Computed values

Within r²SCAN, the (110) face of orthorhombic Ca$_2$Nb$_2$O$_7$ in Cmc2$_1$ (outermost layer O, subsurface Nb and O) is found to have a calculated surface bandgap E$_g$ of 3.45 eV.

Within r²SCAN, the (210) face of orthorhombic Mg$_4$(CN$_2$)N$_2$ in Pnma (outermost layer Mg, subsurface 2 N) is found to have a calculated surface bandgap E$_g$ of 2.00 eV.